Computed values

Crystal & Space group & Case & lab value & Method & Result \\
\hline
La$_{6}$ZnSb$_{2}$ & P$\bar{6}$2m & - & - & r2SCAN+rVV10 & energy above the ground-state hull 25 meV per atom; energy of cohesion 4.41 eV/atom; DOS(E$_{F}$) 0.59 per eV per atom; Sommerfeld parameter γ from the bare DOS at E$_{F}$ 12.51 mJ/(mol K²); calculated density 6.48 g/cc; formation energy with SOC -0.782 eV/atom \\
HfZr2CoNi2Al3 & Amm2 & -1% biaxial strain in the (001) plane & - & PBEsol+DMFT & coefficient of the T-linear term in the electronic heat capacity 17.163 mJ/(mol K²) \\
Mg2Rh3Bi & P-3m1 & - & - & DFT (r2SCAN) & energy above the ground-state hull 25 meV per atom; energy of cohesion 4.10 eV/atom; DOS(E$_{F}$) 0.39 per eV per atom; Sommerfeld parameter γ from the bare DOS at E$_{F}$ 5.58 mJ/(mol K²); calculated density 9.80 g/cc; formation energy with SOC -0.393 eV/atom \\
Pt$_{2}$CrAl & P4/mmm & - & - & DFT (r2SCAN) & energy above the ground-state hull 61 meV per atom; energy of cohesion 5.34 eV/atom; DOS(E$_{F}$) 0.26 per eV per atom; Sommerfeld parameter γ from the bare DOS at E$_{F}$ 2.48 mJ/(mol K²); calculated density 13.32 g/cc; formation energy with SOC -0.713 eV/atom \\
PtCu$_{2}$Au$_{3}$ & C2/m & - & - & DFT (r2SCAN) & energy above the ground-state hull 38 meV per atom; energy of cohesion 4.01 eV/atom; DOS(E$_{F}$) 0.30 per eV per atom; Sommerfeld parameter γ from the bare DOS at E$_{F}$ 4.20 mJ/(mol K²); calculated density 16.57 g/cc; formation energy with SOC -0.051 eV/atom \\
TlCd(NO2)3 & R3 & - & - & DFT (r2SCAN) & C$_{V}$ at 50 K 77 J/(mol K); C$_{V}$ at 100 K 133 J/(mol K); C$_{V}$ at 200 K 176 J/(mol K); C$_{V}$ at 298 K 197 J/(mol K); C$_{V}$ at 600 K 236 J/(mol K); C$_{V}$ at 1000 K 257 J/(mol K) \\
Fe5Pd6Pt & Immm & - & - & DFT (r2SCAN) & energy above the ground-state hull 32 meV per atom; energy of cohesion 4.62 eV/atom; DOS(E$_{F}$) 0.59 per eV per atom; Sommerfeld parameter γ from the bare DOS at E$_{F}$ 16.6 mJ/(mol K²); calculated density 11.02 g/cc; formation energy with SOC -0.148 eV/atom \\
Zr$_{2}$CoAl$_{8}$ & P4/mmm & - & - & DFT (r2SCAN) & energy above the ground-state hull 3 meV per atom; energy of cohesion 4.58 eV/atom; DOS(E$_{F}$) 0.27 per eV per atom; Sommerfeld parameter γ from the bare DOS at E$_{F}$ 7.2 mJ/(mol K²); calculated density 4.22 g/cc \\
TiNiCuAl & F-43m & - & - & DFT (r2SCAN) & lowest zone-center optical phonon frequency (negative if imaginary) 136.2 cm^-1; average linear thermal expansion coefficient at room temperature 10.81 ppm/K; mode-averaged Grüneisen parameter at room temperature 1.802; Cp (300 K) 93.84 J/(mol K); S(298.15 K) 116.44 J/(mol K) \\
ScCu5Al2 & P4/mmm & - & - & DFT (r2SCAN) & energy above the ground-state hull 94 meV per atom; energy of cohesion 4.07 eV/atom; DOS(E$_{F}$) 0.33 per eV per atom; Sommerfeld parameter γ from the bare DOS at E$_{F}$ 6.16 mJ/(mol K²); calculated density 6.40 g/cc \\
α-quartz SiO$_{2}$ & P3$_{2}$21 & P = 3 GPa & SiO2 (quartz, P3121) at ambient pressure: standard entropy 41.84 J/(mol K) (298.15 K) & PET-OMAD-S (machine-learned potential) & S(298.15 K) 42.66 J/(mol K) \\
Y2Co2In & Immm & - & - & PBEsol+DMFT & coefficient of the T-linear term in the electronic heat capacity 17.300 mJ/(mol K²) \\
TiMnAs & P$\bar{6}$2m & - & - & DFT (r2SCAN) & energy above the ground-state hull 25 meV per atom; energy of cohesion 4.33 eV/atom; DOS(E$_{F}$) 0.52 per eV per atom; Sommerfeld parameter γ from the bare DOS at E$_{F}$ 3.66 mJ/(mol K²); calculated density 6.70 g/cc \\
Hf$_{3}$ZrRh$_{2}$ & P4/mmm & - & - & DFT (r2SCAN) & energy above the ground-state hull 29 meV per atom; energy of cohesion 6.55 eV/atom; DOS(E$_{F}$) 0.69 per eV per atom; Sommerfeld parameter γ from the bare DOS at E$_{F}$ 9.78 mJ/(mol K²); calculated density 12.18 g/cc; formation energy with SOC -0.616 eV/atom \\
Ti$_{3}$NbC & C2/m & - & - & r2SCAN, harmonic, at constant volume & harmonic vibrational heat capacity at 298 K calculated with r2SCAN 105.5 J/(mol K) \\
FeNi$_{2}$ & C2/m & - & FeNi2 (awaruite, Pm-3m): density 8.1 g/cm³ (natural mineral, specific gravity, minor Co, S and SiO2) & DFT (r2SCAN) & energy above the ground-state hull 62 meV per atom; energy of cohesion 4.72 eV/atom; DOS(E$_{F}$) 0.73 per eV per atom; Sommerfeld parameter γ from the bare DOS at E$_{F}$ 5.13 mJ/(mol K²); calculated density 8.72 g/cc \\
La$_{3}$Ru$_{3}$Al & Cmcm & - & - & DFT (r2SCAN) & energy above the ground-state hull 72 meV per atom; energy of cohesion 5.23 eV/atom; DOS(E$_{F}$) 0.60 per eV per atom; Sommerfeld parameter γ from the bare DOS at E$_{F}$ 9.80 mJ/(mol K²); calculated density 7.89 g/cc \\
CaPtZn$_{3}$ & Cmcm & - & - & DFT (r2SCAN) & energy above the ground-state hull 50 meV per atom; energy of cohesion 2.96 eV/atom; DOS(E$_{F}$) 0.35 per eV per atom; Sommerfeld parameter γ from the bare DOS at E$_{F}$ 4.15 mJ/(mol K²); calculated density 7.71 g/cc; formation energy with SOC -0.508 eV/atom \\
ScPd$_{4}$Cu & C2/m & - & - & DFT (r2SCAN) & energy above the ground-state hull 83 meV per atom; energy of cohesion 4.59 eV/atom; DOS(E$_{F}$) 0.36 per eV per atom; Sommerfeld parameter γ from the bare DOS at E$_{F}$ 5.04 mJ/(mol K²); calculated density 9.82 g/cc \\
SrMgP$_{3}$O$_{2}$N$_{5}$ & P2$_{1}$/c & - & - & DFT (r2SCAN) & C$_{V}$ at 50 K 22 J/(mol K); C$_{V}$ at 100 K 62 J/(mol K); C$_{V}$ at 200 K 132 J/(mol K); C$_{V}$ at 298 K 180 J/(mol K); C$_{V}$ at 600 K 252 J/(mol K); C$_{V}$ at 1000 K 280 J/(mol K) \\
NbRuCoAl & F$\bar{4}$3m & - & - & PBEsol+DMFT & coefficient of the T-linear term in the electronic heat capacity 18.868 mJ/(mol K²) \\
Sc$_{5}$Pd$_{2}$Al$_{4}$ & Pbam & - & - & DFT (r2SCAN) & energy above the ground-state hull 3 meV per atom; energy of cohesion 4.57 eV/atom; DOS(E$_{F}$) 0.60 per eV per atom; Sommerfeld parameter γ from the bare DOS at E$_{F}$ 15.5 mJ/(mol K²); calculated density 4.37 g/cc \\
Mg$_{2}$Ni$_{3}$Ga$_{4}$ & Fmmm & - & - & DFT (r2SCAN) & energy above the ground-state hull 84 meV per atom; energy of cohesion 3.49 eV/atom; DOS(E$_{F}$) 0.51 per eV per atom; Sommerfeld parameter γ from the bare DOS at E$_{F}$ 10.80 mJ/(mol K²); calculated density 6.33 g/cc \\
IrPtCo$_{6}$Si$_{4}$ & Pm & - & - & PBEsol+DMFT & coefficient of the T-linear term in the electronic heat capacity 50.00 mJ/(mol K²) \\